Computed values

r²SCAN predicts that Rb2Cu2TiS4 (No. 132) (at 300 K) has a grain-interior phonon thermal conductivity parallel to a at 100 nm grain size of 1.8 W/m·K, a phonon thermal conductivity in the b direction inside one 100 nm grain of 1.8 W/m·K and a lattice thermal conductivity along the c axis within a single 100 nm grain of 0.96 W/m·K.